{"compound": "Mg1 O2 Zn1", "space_group": "P3m1, #156", "method": "r2SCAN, an upper bound", "potential well depth ΔE of the polar state [meV per atom]": 5.3, "barrier height ΔE for switching the polarization from +P to −P [meV per atom]": 24.8}
{"compound": "Al1 Gd3 O6", "space_group": "Cmc2₁, #36", "method": "r2SCAN+rVV10, an upper bound", "potential well depth ΔE of the polar state [meV per atom]": 43.1, "barrier height ΔE for switching the polarization from +P to −P [meV per atom]": 65.9}